First-principles data

[PET-MAD-S 1.6 (machine-learned potential)] tetragonal NiRhAs (P4/nmm): unit cell volume = 78.42 Å³, number of formula units Z = 2
[PET-MAD-S 1.6 (machine-learned potential)] galena (PbS) (Fm-3m): conventional cell volume = 214.2 Å³, number of formula units Z = 4
[HSE06+D3(BJ)] SiGeS3Se (P1): volume of the unit cell = 148.9 Å³, number of formula units Z = 1
[PW91] cubic W (Fm-3m): unit cell volume = 66.02 Å³, number of atoms in the cell = 4
[r²SCAN+SOC] Ta3Au2 (I4/mmm): cell volume = 174.9 Å³, number of atoms in the cell = 10
[MACE-MPA-0 (machine-learned potential)] Ga4N3As (Amm2): unit-cell volume (16 atoms) = 229.3 Å³
[LAK] cubic NbGe (P213): volume of the conventional unit cell = 139.7 Å³, number of formula units Z = 4, volume per atom = 17.46 Å³
[SevenNet-0 (machine-learned potential)] triclinic SiCO4 (P1): unit cell volume (Z = 2) = 147.6 Å³
[DFT (PBEsol)] wurtzite GaSb: conventional cell volume = 114.0 Å³, number of atoms in the cell = 4
[SevenNet-0+D3(BJ) (machine-learned potential)] rhombohedral Sn2ZnMgO6 (R3): cell volume (hexagonal axes) = 347.1 Å³, number of formula units Z = 3, volume per atom = 11.57 Å³
[DFT (PBEsol)] orthorhombic Mg3Te2Se (Immm): volume of the unit cell = 286.8 Å³, number of atoms in the cell = 12
[DFT (r2SCAN)] triclinic BiPbAlGaMgLi (P-1): conventional cell volume = 887.4 Å³, number of atoms in the cell = 36
[PET-MAD-S 1.6 (machine-learned potential)] Ag5CuSn2 (Pm): volume of the conventional unit cell = 144.6 Å³, number of atoms in the cell = 8, volume per atom = 18.07 Å³
[DFT (r2SCAN)] orthorhombic GaZn3Cs2P4 (C222): cell volume = 482.8 Å³, number of formula units Z = 2
[DFT (LDA)] monoclinic Sn2Ga2Ni3 (Cm): unit cell volume (14 atoms) = 213.7 Å³
[DFT (PBE)] c-BAs: unit cell volume (8 atoms) = 112.1 Å³
[DFT (r2SCAN)] orthorhombic Au3Zr (Pmmn): cell volume = 146.1 Å³, number of atoms in the cell = 8
[DFT (PBEsol)] hexagonal PtLi2 (P6/mmm): cell volume = 39.60 Å³, number of formula units Z = 1
[DFT (r2SCAN)] MnOs (Pmma): unit cell volume (Z = 2) = 53.76 Å³
[DFT (r2SCAN)] hexagonal Ni2Ac (P6/mmm): cell volume V (Z = 1) = 61.86 Å³
[mBEEF] Ti2Ru3Al (P4/mmm): unit cell volume (6 atoms) = 83.27 Å³, volume per atom = 13.88 Å³
[DFT (r2SCAN)] KTaMoO6 (R3): unit cell volume (hexagonal axes, 27 atoms) = 452.2 Å³
[DFT (r2SCAN)] monoclinic Mo3Zr2Ge4 (P21/c): cell volume V = 299.0 Å³, number of formula units Z = 2
[DFT (r2SCAN)] tetragonal V2PaCsO7 (P4/mmm): unit cell volume (Z = 1) = 152.3 Å³
[r²SCAN+U+rVV10] triclinic Cu2AlSi4O12H (P1): volume of the conventional unit cell (Z = 1) = 219.2 Å³
[DFT (PBE)] orthorhombic Bi6Cd8NaCs (Pmmm): volume of the conventional unit cell = 537.3 Å³, number of formula units Z = 1
[DFT (r2SCAN)] hexagonal Ta3AgS6 (P63/mcm): volume of the unit cell = 396.6 Å³, number of formula units Z = 2
[r²SCAN+rVV10] α-PbO: volume of the conventional unit cell = 79.44 Å³, number of atoms in the cell = 4, volume per atom = 19.86 Å³
[r²SCAN+rVV10] alpha-BaZn2As2 (Pnma): unit cell volume (20 atoms) = 455.8 Å³, volume per atom = 22.79 Å³
[SCAN] cubic Tl (Fm-3m): unit cell volume = 116.9 Å³, number of atoms in the cell = 4
[DFT (PBEsol)] rhombohedral ordered Mg0.4Hg0.6S0.2Te0.8 (R3m): unit cell volume (hexagonal axes, 30 atoms) = 964.0 Å³
[vdW-DF-cx] fluorite CdF2: cell volume V = 155.6 Å³, number of atoms in the cell = 12